Calculated properties

formula  symmetry  method  remark  result
tetragonal GdMnSi  P4/nmm  r2SCAN  the magnetic order is undecided  total magnetic moment per formula unit 7.9 μB
MnNi2Al3  P4/mmm  PBEsol+SOC  -  net magnetic moment 0.00 μB/formula unit
rhombohedral Cs4CdGa12Sb6P4  R-3  r2SCAN  -  magnetic moment 0.00 μB/formula unit
tetragonal DyCuOSe  P4/nmm  HSE06  4f moments left out  M_tot per f.u. 0.00 μ_B
orthorhombic LiFeTiO4  Imma  r2SCAN  -  magnetic moment 0.00 μB per formula unit
LiNO3  R-3c  rev-vdW-DF2  -  net moment 0.00 μB/formula unit
Na3CrSiO4(CO3)  P21/m  r²SCAN+U  -  magnetic moment per formula unit 0.00 μB
orthorhombic In3GaN4  Pmn2_1  r2SCAN  -  total spin moment per formula unit 0.00 μB